Calculated properties

Ag4HgGe2S7 (No. 9), point defect Co_{Ge}, Wyckoff site 4a, (x, y, z) = (0.35, 0.33, 0.78), atomic chemical potentials minimizing the defect formation energy by r²SCAN with HSE06 band edges -> E_f(q = +1, EF = E_VBM) 0.98 eV, E_f(q = -1, EF = E_VBM) 1.85 eV, E_f(q = -2, EF = E_VBM) 2.96 eV
alpha-quartz SiO2, point defect F_{i}, growth conditions most conducive to defect formation by r²SCAN with HSE06 band edges -> E_f(q = +1, EF = E_VBM) 2.03 eV, E_f(q = 0, EF = E_VBM) 3.30 eV, E_f(q = -1, EF = E_VBM) 5.45 eV
BaY2Te4 (No. 62), point defect V_{Y}, Wyckoff position 4c at (0.06, 0.25, 0.39), growth conditions giving the defect its lowest formation energy by r²SCAN+rVV10 with HSE06 band edges (remark: further charges may be stable) -> E_f(q = +1, EF = E_VBM) 1.97 eV, E_f(q = -1, EF = E_VBM) 2.71 eV, E_f(q = -2, EF = E_VBM) 3.13 eV, E_f(q = -3, EF = E_VBM) 3.79 eV
CaLaAgTe3 (No. 11), point defect V_{Ca}, growth conditions most conducive to defect formation by r²SCAN+rVV10 with HSE06 band edges -> E_f(q = +2, EF = E_VBM) 1.92 eV, E_f(q = -1, EF = E_VBM) 2.08 eV, E_f(q = -2, EF = E_VBM) 2.44 eV